## InTi₂ZrN in P4/mmm
r2SCAN results
formation energy relative to the convex hull: 59 meV per atom
cohesive energy: 5.44 eV/atom
Fermi-level density of states: 0.45 per eV per atom
band-structure Sommerfeld coefficient γ_band: 5.25 mJ/(mol K²)
D_calc: 6.56 g/cm3

## Ga₂InY₆ in Immm
r2SCAN results
formation energy relative to the convex hull: 3 meV per atom
cohesive energy: 4.19 eV/atom
Fermi-level density of states: 0.50 per eV per atom
band-structure Sommerfeld coefficient γ_band: 10.71 mJ/(mol K²)
D_calc: 5.24 g/cm3

## In₁₂CuCa₄ in Im3̄m
r2SCAN results
formation energy relative to the convex hull: 54 meV per atom
cohesive energy: 2.79 eV/atom
Fermi-level density of states: 0.44 per eV per atom
band-structure Sommerfeld coefficient γ_band: 17.7 mJ/(mol K²)
D_calc: 6.26 g/cm3

## NiCu₆GeS₈ in F4̄3m
r2SCAN results
formation energy relative to the convex hull: 12 meV per atom
cohesive energy: 3.85 eV/atom
Fermi-level density of states: 0.70 per eV per atom
band-structure Sommerfeld coefficient γ_band: 26.4 mJ/(mol K²)
D_calc: 4.57 g/cm3

## Co₂Ti₂Mg in P4/mbm
r2SCAN results
formation energy relative to the convex hull: 184 meV per atom
cohesive energy: 4.25 eV/atom
Fermi-level density of states: 0.60 per eV per atom
band-structure Sommerfeld coefficient γ_band: 7.10 mJ/(mol K²)
D_calc: 5.50 g/cm3

## In₄AuAg₁₅ in P4/mmm
r2SCAN results
formation energy relative to the convex hull: 27 meV per atom
cohesive energy: 2.85 eV/atom
Fermi-level density of states: 0.29 per eV per atom
band-structure Sommerfeld coefficient γ_band: 13.8 mJ/(mol K²)
D_calc: 10.4 g/cm3
ΔEf with SOC: -0.046 eV/atom

## Sn₂Pd₄La in I4/mcm
r2SCAN results
formation energy relative to the convex hull: 19 meV per atom
cohesive energy: 4.58 eV/atom
Fermi-level density of states: 0.48 per eV per atom
band-structure Sommerfeld coefficient γ_band: 7.84 mJ/(mol K²)
D_calc: 9.51 g/cm3
ΔEf with SOC: -0.741 eV/atom

## Ga₃MnHf₂ in P6₃/mmc
r2SCAN results
formation energy relative to the convex hull: 20 meV per atom
cohesive energy: 4.55 eV/atom
Fermi-level density of states: 0.45 per eV per atom
band-structure Sommerfeld coefficient γ_band: 6.36 mJ/(mol K²)
D_calc: 10.43 g/cm3
ΔEf with SOC: -0.468 eV/atom

## Pd₄LaS₂ in P4₂/mnm
r2SCAN results
formation energy relative to the convex hull: 130 meV per atom
cohesive energy: 4.60 eV/atom
Fermi-level density of states: 0.46 per eV per atom
band-structure Sommerfeld coefficient γ_band: 7.49 mJ/(mol K²)
D_calc: 8.73 g/cm3

## Zn₂Au₈Ti in C2/m
r2SCAN results
formation energy relative to the convex hull: 31 meV per atom
cohesive energy: 3.39 eV/atom
Fermi-level density of states: 0.39 per eV per atom
band-structure Sommerfeld coefficient γ_band: 10.0 mJ/(mol K²)
D_calc: 15.86 g/cm3
ΔEf with SOC: -0.228 eV/atom

## SrIr4In6 in I-42m
r2SCAN results
formation energy relative to the convex hull: 32 meV per atom
cohesive energy: 4.38 eV/atom
Fermi-level density of states: 0.64 per eV per atom
band-structure Sommerfeld coefficient γ_band: 16.6 mJ/(mol K²)
D_calc: 10.56 g/cm3
ΔEf with SOC: -0.312 eV/atom

## Ca2Ag3Al4Sn in P-4m2
r2SCAN results
formation energy relative to the convex hull: 85 meV per atom
cohesive energy: 3.31 eV/atom
Fermi-level density of states: 0.37 per eV per atom
band-structure Sommerfeld coefficient γ_band: 8.6 mJ/(mol K²)
D_calc: 4.90 g/cm3
ΔEf with SOC: -0.270 eV/atom

## Al₂Zn₂Au₃ in C2/m
r2SCAN results
formation energy relative to the convex hull: 34 meV per atom
cohesive energy: 3.22 eV/atom
Fermi-level density of states: 0.29 per eV per atom
band-structure Sommerfeld coefficient γ_band: 4.83 mJ/(mol K²)
D_calc: 10.87 g/cm3
ΔEf with SOC: -0.329 eV/atom

## Ag₆YCa in Pm3̄
r2SCAN results
formation energy relative to the convex hull: 68 meV per atom
cohesive energy: 3.11 eV/atom
Fermi-level density of states: 0.59 per eV per atom
band-structure Sommerfeld coefficient γ_band: 11.04 mJ/(mol K²)
D_calc: 7.96 g/cm3

## NiCuH in P4/mmm
r2SCAN results
formation energy relative to the convex hull: 8 meV per atom
cohesive energy: 3.63 eV/atom
Fermi-level density of states: 0.23 per eV per atom
band-structure Sommerfeld coefficient γ_band: 1.59 mJ/(mol K²)
D_calc: 8.51 g/cm3

## SrCaIrAl in R3m
r2SCAN+rVV10 results
formation energy relative to the convex hull: 69 meV per atom
cohesive energy: 4.34 eV/atom
Fermi-level density of states: 0.59 per eV per atom
band-structure Sommerfeld coefficient γ_band: 5.60 mJ/(mol K²)
D_calc: 4.75 g/cm3
ΔEf with SOC: -0.449 eV/atom

## Pt₆IrFe in I4/mmm
r2SCAN results
formation energy relative to the convex hull: 25 meV per atom
cohesive energy: 5.89 eV/atom
Fermi-level density of states: 0.62 per eV per atom
band-structure Sommerfeld coefficient γ_band: 11.76 mJ/(mol K²)
D_calc: 19.87 g/cm3
ΔEf with SOC: -0.133 eV/atom

## GaRb₅As₂ in R3̄m
r2SCAN+rVV10 results
formation energy relative to the convex hull: 133 meV per atom
cohesive energy: 2.02 eV/atom
Fermi-level density of states: 0.34 per eV per atom
band-structure Sommerfeld coefficient γ_band: 6.40 mJ/(mol K²)
D_calc: 2.35 g/cm3

## Au₉AgPt₂ in P4/mmm
r2SCAN results
formation energy relative to the convex hull: 20 meV per atom
cohesive energy: 3.75 eV/atom
Fermi-level density of states: 0.36 per eV per atom
band-structure Sommerfeld coefficient γ_band: 10.3 mJ/(mol K²)
D_calc: 18.39 g/cm3
ΔEf with SOC: 0.000 eV/atom

## CuNi₂Mn in I4/mmm
r2SCAN results
formation energy relative to the convex hull: 74 meV per atom
cohesive energy: 4.21 eV/atom
Fermi-level density of states: 0.47 per eV per atom
band-structure Sommerfeld coefficient γ_band: 4.40 mJ/(mol K²)
D_calc: 8.56 g/cm3

## Ga₃Ni₄Sr₂ in Cmce
r2SCAN results
formation energy relative to the convex hull: 156 meV per atom
cohesive energy: 3.66 eV/atom
Fermi-level density of states: 0.52 per eV per atom
band-structure Sommerfeld coefficient γ_band: 10.98 mJ/(mol K²)
D_calc: 6.77 g/cm3

## Pt₈NiY₃ in Cm
r2SCAN results
formation energy relative to the convex hull: 86 meV per atom
cohesive energy: 6.13 eV/atom
Fermi-level density of states: 0.59 per eV per atom
band-structure Sommerfeld coefficient γ_band: 16.6 mJ/(mol K²)
D_calc: 14.41 g/cm3
ΔEf with SOC: -0.903 eV/atom

## La2AgAl7 in P-4m2
r2SCAN results
formation energy relative to the convex hull: 12 meV per atom
cohesive energy: 4.01 eV/atom
Fermi-level density of states: 0.27 per eV per atom
band-structure Sommerfeld coefficient γ_band: 6.3 mJ/(mol K²)
D_calc: 4.51 g/cm3

## SnTaHf in P4/nmm
r2SCAN results
formation energy relative to the convex hull: 35 meV per atom
cohesive energy: 6.12 eV/atom
Fermi-level density of states: 0.41 per eV per atom
band-structure Sommerfeld coefficient γ_band: 2.85 mJ/(mol K²)
D_calc: 12.77 g/cm3
ΔEf with SOC: -0.267 eV/atom